Q: What does r2SCAN+D4 give for WXeOF₆ (P1, #1)?
A: The magnetic moment is 0.00 μB/formula unit.

Q: What does r2SCAN meta-GGA give for Fe₄CaB₄ (P4₂/n, #86)?
A: The total magnetic moment per formula unit is 0.00 μB.

Q: What does r2SCAN meta-GGA give for Ni₂PrNaO₆ (R32, #155) (remark: 4f moments left out)?
A: The net moment per formula unit is 0.00 μB.

Task: estimate the r2SCAN+U result for Mn3O4 (Pbcm).
Answer: total magnetic moment 0.00 μB/formula unit

Q: What does r2SCAN meta-GGA give for Pd₃Ni₂Ti₄ (C2/m, #12)?
A: The net moment is 2.40 μB/formula unit.

Q: What does r2SCAN meta-GGA give for Sn₃Pd₁₂Co (P4/mmm, #123)?
A: The magnetic moment per formula unit is 3.35 μB.

Q: What does PBEsol+SOC give for ZnCoZrSc (P4mm, #99) (remark: other calculations of this phase find no net moment)?
A: The net magnetic moment is 0.57 μB per formula unit.

Q: What does r2SCAN meta-GGA give for IrBe2Al (Fm-3m)?
A: The total spin moment is 0.00 μB/formula unit.

Q: What does r2SCAN meta-GGA give for Ta₆Hf₂KC₄Se₈ (P-3m1, #164)?
A: The net magnetic moment is 0.00 μB per formula unit.

Q: What does r2SCAN meta-GGA give for NaSr2OsO6 (P-1)?
A: The magnetic moment is 1.0 μB per formula unit.

Q: What does SCAN give for Os₂Sc₂O₇ (Fd-3m, #227) (remark: another spin order may be lower)?
A: The total spin moment per formula unit is 4.00 μB.

Task: estimate the HSE06 hybrid DFT result for SrAg2CuF8 (I-4) (remark: another spin order may be lower).
Answer: magnetic moment 1.00 μB/formula unit

Task: estimate the r2SCAN meta-GGA result for InPd₅Ge (P4/nmm, #129).
Answer: total magnetic moment 0.00 μB/formula unit

Task: estimate the r2SCAN+U result for NiSnO3 (R3c).
Answer: total spin moment 0.00 μB/formula unit

Task: estimate the r2SCAN meta-GGA result for PbSrLi₂O₄ (I-42m, #121).
Answer: total spin moment 0.00 μB/formula unit

Task: estimate the r2SCAN meta-GGA result for BaCu2GeSe4 (I222).
Answer: total spin moment 0.00 μB per formula unit